First-principles data

r2SCAN+rVV10 predicts that Bi2TlCl7 (space group P-1) has an average phonon frequency of the Tl atoms of 35 cm^-1, an average phonon frequency of the Bi atoms of 81 cm^-1 and an average phonon frequency of the Cl atoms of 150 cm^-1.
r2SCAN gives rankinite (Ca3Si2O7) an average phonon frequency of the Ca atoms of 217 cm^-1, an average phonon frequency of the Si atoms of 594 cm^-1 and an average phonon frequency of the O atoms of 472 cm^-1.
r2SCAN predicts that SnCo4S8 (space group F-43m) has an average phonon frequency of the Co atoms of 246 cm^-1, an average phonon frequency of the Sn atoms of 151 cm^-1 and an average phonon frequency of the S atoms of 285 cm^-1.
r2SCAN+U predicts that NiSr2TeO6 (space group I4/m) has an average phonon frequency of the Sr atoms of 134 cm^-1, an average phonon frequency of the Ni atoms of 213 cm^-1, an average phonon frequency of the Te atoms of 269 cm^-1 and an average phonon frequency of the O atoms of 412 cm^-1.
r2SCAN+rVV10 gives ZnS2O6·6H2O (space group P-1) an average phonon frequency of the Zn atoms of 161 cm^-1, an average phonon frequency of the H atoms of 1682 cm^-1, an average phonon frequency of the S atoms of 637 cm^-1 and an average phonon frequency of the O atoms of 435 cm^-1.
r2SCAN predicts that ZnGeF6 (space group P-31c) has an average phonon frequency of the Zn atoms of 184 cm^-1, an average phonon frequency of the Ge atoms of 314 cm^-1 and an average phonon frequency of the F atoms of 340 cm^-1.
r2SCAN predicts that GaHo3S6 (space group Cmc21) has an average phonon frequency of the Ho atoms of 105 cm^-1, an average phonon frequency of the Ga atoms of 184 cm^-1 and an average phonon frequency of the S atoms of 246 cm^-1.
r2SCAN gives Pt2YB (space group P6222) an average phonon frequency of 226 cm^-1, a Debye temp. (from avg. phonon frequency) of 433 K, a width of the widest forbidden frequency range between phonon bands of 178 cm^-1, a ZPE of 41.9 meV/atom and a heat capacity per unit mass at constant volume and 298 K of 0.177 kJ/(kg K).
r2SCAN+U gives In2NiBiO6 (space group R3) an average phonon frequency of the Bi atoms of 125 cm^-1, an average phonon frequency of the Ni atoms of 200 cm^-1, an average phonon frequency of the In atoms of 165 cm^-1 and an average phonon frequency of the O atoms of 378 cm^-1.
r2SCAN+rVV10 gives Ge2SbSe3 (space group P21/m) an average phonon frequency of the Ge atoms of 137 cm^-1, an average phonon frequency of the Sb atoms of 106 cm^-1 and an average phonon frequency of the Se atoms of 130 cm^-1.
r2SCAN gives Na2TiO3 (space group C2/c) an average phonon frequency of the Na atoms of 220 cm^-1, an average phonon frequency of the Ti atoms of 350 cm^-1 and an average phonon frequency of the O atoms of 426 cm^-1.
r2SCAN predicts that ordered AlSb0.125As0.875 (space group F-43m) has an average phonon frequency of the Al atoms of 298 cm^-1, an average phonon frequency of the Sb atoms of 134 cm^-1 and an average phonon frequency of the As atoms of 173 cm^-1.
r2SCAN predicts that A-site-ordered perovskite Ru4Cu3NaO12 has an average phonon frequency of the Na atoms of 158 cm^-1, an average phonon frequency of the Cu atoms of 240 cm^-1, an average phonon frequency of the Ru atoms of 245 cm^-1 and an average phonon frequency of the O atoms of 445 cm^-1.
r2SCAN gives NbO2 (space group C2/m) an average phonon frequency of the Nb atoms of 250 cm^-1 and an average phonon frequency of the O atoms of 424 cm^-1.
r2SCAN+rVV10 gives 2H-WS2 an average phonon frequency of the W atoms of 176 cm^-1 and an average phonon frequency of the S atoms of 338 cm^-1.
r2SCAN predicts that Y4N2SeS2 (space group C2/m) has an average phonon frequency of the Y atoms of 170 cm^-1, an average phonon frequency of the N atoms of 466 cm^-1, an average phonon frequency of the Se atoms of 159 cm^-1 and an average phonon frequency of the S atoms of 211 cm^-1.
r2SCAN gives GaFe3Ge2 (space group P6/mmm) an average phonon frequency of the Fe atoms of 237 cm^-1, an average phonon frequency of the Ga atoms of 164 cm^-1 and an average phonon frequency of the Ge atoms of 165 cm^-1.
r2SCAN+rVV10 gives Ca6P3N (space group R-3) an average phonon frequency of the Ca atoms of 184 cm^-1, an average phonon frequency of the P atoms of 226 cm^-1 and an average phonon frequency of the N atoms of 347 cm^-1.
r2SCAN predicts that Ti6Li2O13 (space group C2/m) has an average phonon frequency of the Li atoms of 347 cm^-1, an average phonon frequency of the Ti atoms of 321 cm^-1 and an average phonon frequency of the O atoms of 436 cm^-1.
r2SCAN predicts that CuNa2KO2 (space group I4mm) has an average phonon frequency of the K atoms of 108 cm^-1, an average phonon frequency of the Na atoms of 202 cm^-1, an average phonon frequency of the Cu atoms of 177 cm^-1 and an average phonon frequency of the O atoms of 351 cm^-1.
r2SCAN+rVV10 predicts that hexagonal HgO has an average phonon frequency of the Hg atoms of 90 cm^-1 and an average phonon frequency of the O atoms of 380 cm^-1.
r2SCAN gives rock-salt HoN an average phonon frequency of the Ho atoms of 139 cm^-1 and an average phonon frequency of the N atoms of 417 cm^-1.
r2SCAN+rVV10 predicts that Rb2(N3)I (space group P4/mbm) has an average phonon frequency of the Rb atoms of 74 cm^-1, an average phonon frequency of the N atoms of 615 cm^-1 and an average phonon frequency of the I atoms of 61 cm^-1.